* Ag3SF (space group R3): r2SCAN meta-GGA enthalpy of formation -0.53 eV atom⁻¹